| formula | symmetry | system | functional | remark | result | measured |
|---|---|---|---|---|---|---|
| rhombohedral InSbTe3 | R3m | - | r2SCAN+rVV10 | - | ρ 6.37 g/cc; formation energy with respect to competing phases 18 meV atom⁻¹; atomisation energy per atom 2.83 eV atom⁻¹ | - |
| cubic Er6Cu16Al7 | Fm-3m | - | r²SCAN | - | ρ 8.14 g/cc; formation energy with respect to competing phases -10 meV atom⁻¹; total density of states (TDOS) at E_F 0.45 per eV per atom | - |
| monoclinic AuSbO4 | P21/m | - | r²SCAN | - | ρ 8.35 g/cc; atomisation energy per atom 3.76 eV atom⁻¹ | - |
| Ra2AcBiO6 | R-3 | - | r²SCAN | - | ρ 8.95 g/cc | - |
| Zr24IrO47 | P1 | - | r²SCAN | - | ρ 6.04 g/cc; formation energy with respect to competing phases 72 meV atom⁻¹; atomisation energy per atom 7.46 eV atom⁻¹ | - |
| a-In0.7Ge0.24Zr0.06O1.65 | - | - | r2SCAN+rVV10 | a learned potential made the glass | mass density 6.21 g/cc | - |
| tetragonal Ca4Mn4P4CN3 | I4mm | - | GGA-PBEsol | - | ρ 4.254 g/cc; avg. NN distance r_NN 1.986 Å; lattice parameter a 5.099 Å; cell parameter along the c axis 16.75 Å; average distance from the Mn site to its 4 nearest neighbors 2.246 Å | - |
| monoclinic Bi2IrVTe6 | C2/m | - | r2SCAN+rVV10 | - | ρ 8.30 g/cc; formation energy with respect to competing phases 119 meV atom⁻¹; atomisation energy per atom 3.51 eV atom⁻¹; total density of states (TDOS) at E_F 0.22 per eV per atom | - |
| cubic AgMn4Se8 | F-43m | - | r²SCAN | - | ρ 5.47 g/cc; formation energy with respect to competing phases 16 meV atom⁻¹; atomisation energy per atom 3.39 eV atom⁻¹; total density of states (TDOS) at E_F 0.40 per eV per atom | - |
| monoclinic Li8Co5Fe3O16 | P2/m | - | r2SCAN+U | - | ρ 4.72 g/cc | - |
| tetragonal BaHfO2(O2) | P42/mmc | - | r2SCAN+U | - | ρ 8.02 g/cc | - |
| a-As21Si15Te64 | - | - | r2SCAN+rVV10 | a learned potential made the glass | mass density 4.92 g/cc | - |
| monoclinic RbZn(SO4)Cl | P21/c | - | r²SCAN | - | ρ 3.21 g/cc; formation energy with respect to competing phases -23 meV atom⁻¹; atomisation energy per atom 4.01 eV atom⁻¹ | - |
| tetragonal ZnZr8N4 | I4/m | - | r²SCAN | - | ρ 6.71 g/cc; formation energy with respect to competing phases 75 meV atom⁻¹; atomisation energy per atom 6.34 eV atom⁻¹; total density of states (TDOS) at E_F 0.59 per eV per atom | - |
| Co23B6 | Fm-3m | - | r²SCAN | - | ρ 8.49 g/cc; atomisation energy per atom 5.09 eV atom⁻¹; total density of states (TDOS) at E_F 0.76 per eV per atom | - |
| monoclinic Sc2NiGe | P21/m | - | r²SCAN | - | ρ 5.15 g/cc; formation energy with respect to competing phases 32 meV atom⁻¹; atomisation energy per atom 4.89 eV atom⁻¹; total density of states (TDOS) at E_F 0.17 per eV per atom | - |
| monoclinic BaCu2O4 | C2/m | - | r²SCAN | - | ρ 4.96 g/cc; atomisation energy per atom 4.43 eV atom⁻¹ | - |
| Ba2CuSbO6 | I4/mmm | - | r²SCAN | - | ρ 6.79 g/cc | - |
| orthorhombic Tl2MoO6 | Pbca | - | r²SCAN | - | ρ 8.34 g/cc; formation energy with respect to competing phases 3 meV atom⁻¹; atomisation energy per atom 4.34 eV atom⁻¹ | - |
| orthorhombic Pt2CuIn | Pmmm | - | r²SCAN | - | ρ 15.31 g/cc; avg. NN distance r_NN 2.727 Å; lattice parameter a 2.941 Å; b lattice parameter 3.639 Å; cell parameter along the c axis 5.763 Å; shortest interatomic distance involving Pt 2.705 Å | - |
| a-Ge0.68Ti0.32O2 | - | - | r2SCAN+rVV10 | a learned potential made the glass | mass density 3.752 g/cc; modulus of elasticity 59.003 GPa; mean cation coordination number 4.365; avg. bond length 1.789 Å; per-atom formation energy -2.197 eV atom⁻¹ | - |
| PbIn2S4 | C2/m | no spin | r²SCAN | - | ρ 5.33 g/cc | PbIn2S4 (monoclinic): density = 5.23 g/cm³ (calculated from X-ray cell) |
| tetragonal Ni2Ir3Zn3 | P4/mmm | - | GGA-PBEsol | - | ρ 14.57 g/cc; formation energy with respect to competing phases 14 meV atom⁻¹; total density of states (TDOS) at E_F 0.43 per eV per atom | - |
| rhombohedral Ga4AlN2Sb3 | R3m | - | r²SCAN | - | ρ 5.423 g/cc; avg. NN distance r_NN 2.235 Å; lattice parameter a 3.891 Å; cell parameter along the c axis 48.99 Å; average distance from the Sb site to its 4 nearest neighbors 2.583 Å | - |
| amorphous Al54Si28B18 oxide | - | - | r2SCAN+rVV10 | a learned potential made the glass | mass density 2.540 g/cc; modulus of elasticity 88.465 GPa; mean cation coordination number 4.017; avg. bond length 1.689 Å; per-atom formation energy -2.986 eV atom⁻¹ | - |
| cubic Dy6TmS8 | Fm-3m | - | r²SCAN | - | ρ 7.02 g/cc; formation energy with respect to competing phases -6 meV atom⁻¹; total density of states (TDOS) at E_F 0.29 per eV per atom | - |
| monoclinic La2Fe2Al2C | C2/m | - | r²SCAN | - | ρ 5.47 g/cc | - |
| rhombohedral SrLaNO | R3m | - | HSE | - | ρ 5.907 g/cc; avg. NN distance r_NN 2.541 Å; lattice parameter a 3.710 Å; cell parameter along the c axis 18.15 Å; mean interatomic distance between strontium and its 6 nearest neighbouring atoms 2.686 Å | - |
| tetragonal Al4Si2SeS | I-42m | - | HSE | - | ρ 2.535 g/cc; avg. NN distance r_NN 2.423 Å | - |
| tetragonal HgBeTe2 | I-42d | - | r²SCAN | - | ρ 6.85 g/cc; formation energy with respect to competing phases 19 meV atom⁻¹; atomisation energy per atom 2.51 eV atom⁻¹ | - |
| orthorhombic RbLiBr2 | Cmcm | - | r2SCAN+rVV10 | - | ρ 3.42 g/cc; formation energy with respect to competing phases 1 meV atom⁻¹; atomisation energy per atom 3.22 eV atom⁻¹ | - |
| tetragonal SmAuGa3 | I4mm | - | r²SCAN | - | ρ 9.45 g/cc; formation energy with respect to competing phases -23 meV atom⁻¹; total density of states (TDOS) at E_F 0.22 per eV per atom | - |